Simulation summary

formula  symmetry  method  remark  result
HfV2SiC4  P3m1  SevenNet-l3i5 (machine-learned potential)  doubtful: it relaxed to a cell whose proportions differ from the given one's by over 8%  conventional cell volume (8 atoms) 99.09 Å³
monostrontium ruthenate  P4/mbm  PBE  -  volume of the unit cell 125.0 Å³; number of formula units Z 2
Hg2SO4  P2/c  r2SCAN  -  unit cell volume 236.6 Å³; number of formula units Z 2
CdSn4Te5  I4/m  PBEsol  -  cell volume V (20 atoms) 604.8 Å³
Rb6GeCl8  R-3  r2SCAN+rVV10  -  cell volume V (hexagonal axes) 1439 Å³; number of formula units Z 3
Mg2Ni3Ge2  Pmma  r2SCAN  -  volume of the unit cell 207.2 Å³; number of formula units Z 2
Rb4Pd2O(AsO4)2  P42/m  vdW-DF-cx  -  volume of the unit cell (Z = 2) 608.6 Å³
Al2Ga6P4SbAs3  Cm  HSE06  -  cell volume 712.2 Å³; number of formula units Z 2
ordered In0.25Ga0.75P0.5As0.5  Amm2  LDA  -  volume of the unit cell 354.0 Å³; number of atoms in the cell 16
Ni2CoMn  Pmmm  SevenNet-0 (machine-learned potential)  -  unit-cell volume 44.46 Å³; number of atoms in the cell 4
Y2NiAl7  I41md  r2SCAN  -  volume of the unit cell 746.4 Å³; number of formula units Z 4
Hg3CdS3Te  R3m  r2SCAN  -  conventional cell volume (hexagonal axes) 674.4 Å³; number of formula units Z 3